DFT results

| compound | theory | remark | κL(300 K) [W/mK] |
|---|---|---|---|
| amorphous Fe67Co17P11W5 | r²SCAN | a learned potential made the glass; some cells are partly ordered; this method failed its lab check | 0.83 |
| amorphous B10Co66P24 | r²SCAN | a learned potential made the glass; this method failed its lab check | 0.82 |
| amorphous B14Co62Fe19Si5 | r²SCAN | a learned potential made the glass; this method failed its lab check | 0.96 |
| amorphous Fe76P24 | r²SCAN | a learned potential made the glass; this method failed its lab check | 0.85 |